Computed values

[r2SCAN meta-GGA] LaMn3Ti4O12 (Im-3): conventional cell volume = 432.8 Å³, number of atoms in the cell = 40
[DFT (PBEsol)] Cl3 In2 K1 (Immm, #71): cell volume = 369.2 Å³, number of atoms in the cell = 12
[DFT (PBEsol)] Co2 Ge2 Sr1 (I4/mmm, #139): unit cell volume (Z = 2) = 169.3 Å³
[SevenNet-l3i5 (machine-learned potential)] monoclinic barium bismuth oxide (C2/m, #12): volume of the unit cell (20 atoms) = 344.7 Å³, volume per atom = 17.23 Å³
[HSE06 hybrid DFT] Ga1 Mg1 Y1 Zn2 (I-4m2, #119): cell volume (10 atoms) = 196.0 Å³, volume per atom = 19.60 Å³
[MACE-MPA-0 (machine-learned potential)] Ag1 Au2 Sn1 (Pmm2, #25): unit cell volume = 157.1 Å³, number of atoms in the cell = 8
[DFT (PBE)] Co2 Fe2 Ni1 Pd1 (P4/mmm, #123): cell volume V (Z = 1) = 73.08 Å³
[PET-OMat-S (machine-learned potential)] CuAl6 (Fmmm): conventional cell volume (28 atoms) = 434.2 Å³, volume per atom = 15.51 Å³
[r2SCAN meta-GGA] In1 Li1 Mg1 (Pnma, #62): volume of the unit cell = 247.1 Å³, number of formula units Z = 4
[DFT (PBEsol)] C2 Hf1 Zr2 (P3m1, #156): unit cell volume (Z = 2) = 152.1 Å³, volume per atom = 15.21 Å³
[HISS] H6 Os1 Sr2 (Fm-3m, #225): unit cell volume (Z = 4) = 435.8 Å³, volume per atom = 12.11 Å³
[PET-MAD-S 1.6+D3(BJ) (machine-learned potential)] Cs2 F4 In1 Rb1 (P2/m, #10): unit-cell volume (Z = 1) = 190.7 Å³
[PET-OMat-S (machine-learned potential)] Co1 Ni1 Zn1 Zr1 (F-43m, #216): volume of the conventional unit cell (Z = 4) = 224.2 Å³, volume per atom = 14.01 Å³
[SG4] copper(I) antimonide (Cu3Sb) (Pm-3m, #221): conventional cell volume (Z = 1) = 56.67 Å³
[r2SCAN+SOC] Au1 Cu1 Sb4 (Fdd2, #43): unit cell volume (Z = 8) = 1186 Å³
[r2SCAN meta-GGA] Y4N2Br3Cl3 (Cm): cell volume V (24 atoms) = 598.8 Å³, volume per atom = 24.95 Å³